Calculated properties

When Au2 In9 Y3 [Immm] is calculated with r2SCAN, the position of the reflectivity dip is 520 nm and the reflectance at the dip minimum is 60 %. We ran r2SCAN on Ca2 Cu3 P4 Pd1 [P-4m2] and found that its position of the reflectivity dip is 520 nm and its reflectance at the dip minimum is 29 %. We ran r2SCAN on Ir1 Nb1 Ni1 [P6$_3$/mmc] and found that its position of the reflectivity dip is 620 nm and its reflectance at the dip minimum is 48 %. We ran r2SCAN on LaNiBN [P4/nmm] and found that its position of the reflectivity dip is 690 nm and its reflectance at the dip minimum is 24 %. We ran r2SCAN on Au3 Ca2 Cu1 [Fmmm] and found that its position of the reflectivity dip is 700 nm and its reflectance at the dip minimum is 48 %. We ran r2SCAN on Mn4Co3Rh [I4/mmm] and found that its position of the reflectivity dip is 740 nm and its reflectance at the dip minimum is 40 %. When Al1 Ga1 Mg4 Pt2 [P-6m2] is calculated with r2SCAN, the position of the reflectivity dip is 650 nm and the reflectance at the dip minimum is 51 %. We ran r2SCAN on Mg3 Pt2 Sn2 [P6$_3$/mmc] and found that its position of the reflectivity dip is 610 nm and its reflectance at the dip minimum is 57 %. When ErCoC2 [Amm2] is calculated with r2SCAN, the position of the reflectivity dip is 540 nm and the reflectance at the dip minimum is 34 %. When Ca1 Rh1 Sn5 [P4/mmm] is calculated with r2SCAN, the position of the reflectivity dip is 390 nm and the reflectance at the dip minimum is 57 %. We ran r2SCAN on C2 La2 Te1 [C2/c] and found that its position of the reflectivity dip is 480 nm and its reflectance at the dip minimum is 18 %. We ran r2SCAN on Ba1 Pd4 Sr1 [F-43m] and found that its position of the reflectivity dip is 660 nm and its reflectance at the dip minimum is 51 %.